Calculated properties

[r2SCAN+U] Sr5Cr3O12F (space group P21): vibrational entropy at 50 K = 48 J/(mol K), vibrational entropy at 100 K = 160 J/(mol K), vibrational entropy at 200 K = 361 J/(mol K), vibrational entropy at 298 K = 514 J/(mol K), vibrational entropy at 600 K = 832 J/(mol K), vibrational entropy at 1000 K = 1086 J/(mol K)
[DFT (r2SCAN)] Hg4OF6 (space group P63mc, hexagonal): vibrational entropy at 50 K = 64 J/(mol K), vibrational entropy at 100 K = 154 J/(mol K), vibrational entropy at 200 K = 293 J/(mol K), vibrational entropy at 298 K = 388 J/(mol K), vibrational entropy at 600 K = 570 J/(mol K), vibrational entropy at 1000 K = 708 J/(mol K)
[DFT (r2SCAN)] ThRh2 (space group P63/mmc, hexagonal): vibrational entropy at 50 K = 23.4 J/(mol K), vibrational entropy at 100 K = 59.4 J/(mol K), vibrational entropy at 200 K = 106.5 J/(mol K), vibrational entropy at 298 K = 135.3 J/(mol K), vibrational entropy at 600 K = 186.9 J/(mol K), vibrational entropy at 1000 K = 225.0 J/(mol K)
[r2SCAN+U] BaMn2FeSi2O9 (space group C2, monoclinic): vibrational entropy at 50 K = 20 J/(mol K), vibrational entropy at 100 K = 72 J/(mol K), vibrational entropy at 200 K = 184 J/(mol K), vibrational entropy at 298 K = 282 J/(mol K), vibrational entropy at 600 K = 495 J/(mol K), vibrational entropy at 1000 K = 674 J/(mol K)
[DFT (r2SCAN)] CdBe2Se3 (space group Fdd2): vibrational entropy at 50 K = 20.4 J/(mol K), vibrational entropy at 100 K = 58.2 J/(mol K), vibrational entropy at 200 K = 123.6 J/(mol K), vibrational entropy at 298 K = 172.2 J/(mol K), vibrational entropy at 600 K = 268.8 J/(mol K), vibrational entropy at 1000 K = 343.8 J/(mol K)
[DFT (r2SCAN)] MgZn3F8 (space group Cm): vibrational entropy at 50 K = 26 J/(mol K), vibrational entropy at 100 K = 89 J/(mol K), vibrational entropy at 200 K = 211 J/(mol K), vibrational entropy at 298 K = 306 J/(mol K), vibrational entropy at 600 K = 497 J/(mol K), vibrational entropy at 1000 K = 646 J/(mol K)
[r2SCAN+rVV10] In4Sb3As (space group P-43m, cubic): vibrational entropy at 50 K = 64.0 J/(mol K), vibrational entropy at 100 K = 147.2 J/(mol K), vibrational entropy at 200 K = 264.8 J/(mol K), vibrational entropy at 298 K = 340.0 J/(mol K), vibrational entropy at 600 K = 476.8 J/(mol K), vibrational entropy at 1000 K = 578.4 J/(mol K)
[r2SCAN+rVV10] Cs2NaBi (space group P63/mmc, hexagonal): vibrational entropy at 50 K = 61.6 J/(mol K), vibrational entropy at 100 K = 118.8 J/(mol K), vibrational entropy at 200 K = 184.4 J/(mol K), vibrational entropy at 298 K = 223.6 J/(mol K), vibrational entropy at 600 K = 293.2 J/(mol K), vibrational entropy at 1000 K = 344.0 J/(mol K)
[r2SCAN+rVV10] MgInGaSe4 (space group I-4, tetragonal): vibrational entropy at 50 K = 37.1 J/(mol K), vibrational entropy at 100 K = 96.6 J/(mol K), vibrational entropy at 200 K = 190.4 J/(mol K), vibrational entropy at 298 K = 254.1 J/(mol K), vibrational entropy at 600 K = 371.7 J/(mol K), vibrational entropy at 1000 K = 459.9 J/(mol K)
[DFT (r2SCAN)] KNd(SO4)2 (space group P-1, triclinic): vibrational entropy at 50 K = 22 J/(mol K), vibrational entropy at 100 K = 72 J/(mol K), vibrational entropy at 200 K = 162 J/(mol K), vibrational entropy at 298 K = 234 J/(mol K), vibrational entropy at 600 K = 395 J/(mol K), vibrational entropy at 1000 K = 534 J/(mol K)
[r2SCAN+rVV10] RbPbPS4 (space group P212121, orthorhombic): vibrational entropy at 50 K = 49.0 J/(mol K), vibrational entropy at 100 K = 108.5 J/(mol K), vibrational entropy at 200 K = 193.9 J/(mol K), vibrational entropy at 298 K = 253.4 J/(mol K), vibrational entropy at 600 K = 367.5 J/(mol K), vibrational entropy at 1000 K = 455.0 J/(mol K)
[DFT (r2SCAN)] Suzuki-type Li6MgBr8 (space group Fm-3m): vibrational entropy at 50 K = 74 J/(mol K), vibrational entropy at 100 K = 212 J/(mol K), vibrational entropy at 200 K = 422 J/(mol K), vibrational entropy at 298 K = 560 J/(mol K), vibrational entropy at 600 K = 814 J/(mol K), vibrational entropy at 1000 K = 1004 J/(mol K)